{"compound": "Al2 In1 P2 Sb1", "space_group": "Cm", "method": "r2SCAN meta-GGA", "lattice parameter a [Å]": 13.59, "unit-cell edge length b [Å]": 4.130, "c lattice constant [Å]": 5.848, "crystallographic density Dx [g/cm3]": 3.932, "⟨dNN⟩ [Å]": 2.445, "lattice angle β of the conventional cell [°]": 114.9}